First-principles data

compound, space group, case, theory, result
Cu2Sc2Ge4O13, P21/m, at 600 K, r²SCAN, ω at 50% κph accumulation (100 nm grains) 67 cm-1; ω at 90% κph accumulation (100 nm grains) 293 cm-1
CaAlAs (calcium aluminum arsenide), I4/mmm, -, HSE, volume 21.6 Å³ per atom
BaNiSnGe2 (barium nickel tin germanide), I4mm, -, r²SCAN, volume 22.1 Å³ per atom
BaCaGe (barium calcium germanide), Pnma, "(100)-oriented surface, 8.5 Å thick", r²SCAN, surface energy σ 0.90 J/m2
C15H8Cl4N2O, P-1, -, r2SCAN+rVV10, energy separation ΔE to the next valence band 0.09 eV
La2FeZnO6, R-3, -, r²SCAN, density of states within about 0.2 eV of the Fermi energy 0.144 states/eV per atom; spin polarization near EF 100 %; maximum site-projected spin moment 3.524 μB
In(101) contact to monolayer BiOCl, -, -, r2SCAN+rVV10, ideal work of separation (unrelaxed) 0.285 J/m2; out-of-plane spacing between the 2D layer and the electrode 3.287 Å; contact work function 3.927 eV; vacuum level shift on adding the 2D layer 0.413 eV
LiRh2Mg intermetallic, Fm-3m, -, r²SCAN, formation energy -0.16 eV per atom